{"compound": "Y5Ag2In", "space_group": "I4/mcm", "system": "neutral Y vacancy (14-fold site), 32-atom cell", "method": "HSE06", "near-Fermi-level density of states (DOS, window half-width ≈ 0.4 eV) [states/eV per atom]": 0.933}
{"compound": "rhombohedral Ti6CSb", "space_group": "R-3, rhombohedral", "method": "r2SCAN", "near-Fermi-level density of states (DOS, window half-width ≈ 0.4 eV) [states/eV per atom]": 0.723}
{"compound": "Ca6FeN5", "space_group": "P63/mcm", "method": "AM05", "near-Fermi-level density of states (DOS, window half-width ≈ 0.4 eV) [states/eV per atom]": 0.268, "spin polarization near the Fermi level [%]": 46.14, "largest single-site spin moment (m_max) [μB]": 2.109}
{"compound": "tetragonal HfNb4N5", "space_group": "I4/m, tetragonal", "system": "C_N (next to 2 Hf and 4 Nb), 1 in 20", "method": "r2SCAN", "near-Fermi-level density of states (DOS, window half-width ≈ 0.4 eV) [states/eV per atom]": 0.307}
{"compound": "trigonal Ta2WN3", "space_group": "P3, trigonal", "system": "-4.5% biaxial strain in the (0001) plane, other dimensions held", "method": "vdW-DF-cx", "near-Fermi-level density of states (DOS, window half-width ≈ 0.4 eV) [states/eV per atom]": 0.374}
{"compound": "hexagonal YPd2Al3", "space_group": "P6/mmm, hexagonal", "method": "r2SCAN", "near-Fermi-level density of states (DOS, window half-width ≈ 0.4 eV) [states/eV per atom]": 0.388}
{"compound": "tetragonal HfZr3VN5", "space_group": "I4mm, tetragonal", "method": "PBEsol", "remark": "not the ground state", "near-Fermi-level density of states (DOS, window half-width ≈ 0.4 eV) [states/eV per atom]": 0.449, "spin polarization near the Fermi level [%]": 17.79, "largest single-site spin moment (m_max) [μB]": 1.003}
{"compound": "orthorhombic Hf2TiVO8", "space_group": "Pmmm, orthorhombic", "method": "PBEsol", "near-Fermi-level density of states (DOS, window half-width ≈ 0.4 eV) [states/eV per atom]": 0.233, "spin polarization near the Fermi level [%]": 96.49, "largest single-site spin moment (m_max) [μB]": 0.882}
{"compound": "tetragonal LuPd2Si2", "space_group": "I4/mmm, tetragonal", "system": "neutral V_Pd, 25-atom cell", "method": "HSE06", "near-Fermi-level density of states (DOS, window half-width ≈ 0.4 eV) [states/eV per atom]": 0.371}
{"compound": "hexagonal MgNi", "space_group": "P6_3/mmc, hexagonal", "system": "neutral V_Ni, 36-atom cell", "method": "LDA", "near-Fermi-level density of states (DOS, window half-width ≈ 0.4 eV) [states/eV per atom]": 0.719}
{"compound": "cubic Ti2NbSn", "space_group": "Fm-3m, cubic", "system": "neutral V_Nb, 32-atom cell", "method": "r2SCAN", "near-Fermi-level density of states (DOS, window half-width ≈ 0.4 eV) [states/eV per atom]": 0.739}
{"compound": "tetragonal V5S4", "space_group": "I4/m, tetragonal", "system": "C_S, 1 in 12", "method": "mBEEF", "near-Fermi-level density of states (DOS, window half-width ≈ 0.4 eV) [states/eV per atom]": 0.590}
{"compound": "tetragonal NbNi2Al3", "space_group": "P4/mmm, tetragonal", "method": "r2SCAN+rVV10", "near-Fermi-level density of states (DOS, window half-width ≈ 0.4 eV) [states/eV per atom]": 0.411}
{"compound": "trigonal B7AlN4P4", "space_group": "P3m1, trigonal", "method": "vdW-DF3-opt2", "near-Fermi-level density of states (DOS, window half-width ≈ 0.4 eV) [states/eV per atom]": 0.028}
{"compound": "tetragonal TaRh2Ni", "space_group": "P4/mmm, tetragonal", "method": "HISS", "near-Fermi-level density of states (DOS, window half-width ≈ 0.4 eV) [states/eV per atom]": 0.520}
{"compound": "tetragonal BaFeO2H", "space_group": "P4/mmm, tetragonal", "system": "spins parallel", "method": "r2SCAN", "near-Fermi-level density of states (DOS, window half-width ≈ 0.4 eV) [states/eV per atom]": 0.340, "spin polarization near the Fermi level [%]": -44.62, "largest single-site spin moment (m_max) [μB]": 3.578}
{"compound": "Ba3In3Ga2", "space_group": "P63/mmc", "method": "optPBE-vdW", "near-Fermi-level density of states (DOS, window half-width ≈ 0.4 eV) [states/eV per atom]": 0.555}
{"compound": "monoclinic Zr8C3N4", "space_group": "C2/m, monoclinic", "system": "neutral N_i, 30-atom cell", "method": "r2SCAN", "near-Fermi-level density of states (DOS, window half-width ≈ 0.4 eV) [states/eV per atom]": 0.272}
{"compound": "monoclinic Ni4Au", "space_group": "C2/m, monoclinic", "method": "HSEsol", "near-Fermi-level density of states (DOS, window half-width ≈ 0.4 eV) [states/eV per atom]": 0.304, "spin polarization near the Fermi level [%]": -33.78, "largest single-site spin moment (m_max) [μB]": 1.102}
{"compound": "monoclinic Ge6Si5C3", "space_group": "Cm, monoclinic", "system": "P_C (next to 4 Ge), 1 in 6", "method": "PBEsol", "near-Fermi-level density of states (DOS, window half-width ≈ 0.4 eV) [states/eV per atom]": 0.128}
{"compound": "cubic ZrVCr4", "space_group": "F-43m, cubic", "method": "WC", "near-Fermi-level density of states (DOS, window half-width ≈ 0.4 eV) [states/eV per atom]": 0.908}
{"compound": "Au", "space_group": "Fm-3m", "method": "MS2", "near-Fermi-level density of states (DOS, window half-width ≈ 0.4 eV) [states/eV per atom]": 0.318}
{"compound": "orthorhombic SnTe", "space_group": "Pnma, orthorhombic", "system": "Pb_Sn, 1 in 16", "method": "rVV10", "near-Fermi-level density of states (DOS, window half-width ≈ 0.4 eV) [states/eV per atom]": 0.084}
{"compound": "Bi2Te3-type In2Te3", "method": "r2SCAN+D3(BJ)", "near-Fermi-level density of states (DOS, window half-width ≈ 0.4 eV) [states/eV per atom]": 0.300}